Simulation summary

We ran DFT-r2SCAN on the (01-12) surface of TmScO3 (R-3) (remark: 4f levels left out) and found that its valence band maximum below the vacuum level is 5.19 eV. When a (100) slab of tetragonal bismuth gallium sulfide BiGa2S4 (P4/nnc, no. 126) (terminated by 2 S over BiGa2, from the bulk band edges) is calculated with DFT-HSE06, the valence band maximum below the vacuum level is 7.04 eV. We ran DFT-HSE06 on a (110) slab of orthorhombic yttrium copper oxide YCuO3 (Pnma, no. 62) (terminated by a half layer of O over a half layer of O and Y, from the bulk band edges) and found that its valence band maximum below the vacuum level is 7.79 eV. When a (011) slab of orthorhombic rubidium gadolinium scandium oxide Rb5Gd2Sc3O10 (Cmcm, no. 63) is calculated with r²SCAN+rVV10, the valence band maximum below the vacuum level is 3.83 eV. When a (100) slab of tetragonal cesium aluminum telluride CsAlTe2 (I4/mcm, no. 140) (13.4 Å film) is calculated with rVV10, the valence band maximum below the vacuum level is 5.23 eV. We ran DFT-HSE06 on a (100) slab of tetragonal TiGeO4 (I-4m2, no. 119) (3.7 Å film) and found that its valence band maximum below the vacuum level is 9.25 eV. When a (11-20) slab of hexagonal calcium silver antimonide CaAgSb (P63mc, no. 186) (terminated by CaAgSb over CaAgSb, from the bulk band edges) is calculated with r²SCAN+rVV10, the valence band maximum below the vacuum level is 3.61 eV. We ran DFT-r2SCAN on a (11-20) slab of rhombohedral lithium tantalum niobium oxide Li4TaNb3O12 (R3, no. 146) (terminated by a half layer of O over a half layer of O and 2 O, from the bulk band edges) and found that its valence band maximum below the vacuum level is 8.46 eV. When the (310) surface of CaC2 (I4/mmm) (ending in CaC2 over CaC2, from the bulk band edges) is calculated with DFT-HSE06, the valence band maximum below the vacuum level is 6.01 eV. We ran DFT-r2SCAN on a (001) slab of monoclinic scandium tungsten nitride ScWN3 (P21/m, no. 11) (terminated by N over W, from the bulk band edges) and found that its valence band maximum below the vacuum level is 6.25 eV. When a (001) slab of triclinic Tl3SbS4 (P-1, no. 2) (terminated by Tl over S, from the bulk band edges) is calculated with r²SCAN+rVV10, the valence band maximum below the vacuum level is 5.12 eV. We ran DFT-r2SCAN on the (110) surface of LiBa3Ru2O9 (Cmcm) (ending in Li1.5Ba (out of Li2Ba2) over O, from the bulk band edges) and found that its valence band maximum below the vacuum level is 3.70 eV.